Simulation summary

SbCl₃F₂ (antimony trichloride difluoride) (I4) / r2SCAN+D4 / ρ 2.98 g/cm³ / energy relative to the most stable decomposition products 5 meV atom⁻¹
β-caesium chloride / GGA-PBEsol / calculated Eg^dir 4.961 eV; vs measured: CsCl (Pm-3m): band gap = 8.3 eV
LaCsTe₂ (R-3m) / r2SCAN+rVV10 / formation energy from the elements -1.76 eV per atom
SnZnMg (F-43m) / TPSS / density of states within about 0.2 eV of the Fermi energy 0.243 states/eV per atom / mean magnitude of the group velocity on the Fermi surface 9.063 10⁵ m/s
In₃Rh (Pm-3m) / optB88-vdW / calculated Eg 0.00 eV
MgMoO₄·H₂O (C2/c) / DD-r2SCANH with spin-orbit coupling / calculated Eg 7.73 eV
VTi₂GaO₈ (Cmcm) / r2SCAN+rVV10 / formation energy from the elements -2.85 eV per atom
rock-salt lead monotelluride (Fm-3m), (001) face, thickness t = 12.9 Å / GGA-PBEsol / mean NN distance 3.054 Å / slab thickness between the outermost nuclei 9.762 Å / smallest interatomic separation 3.035 Å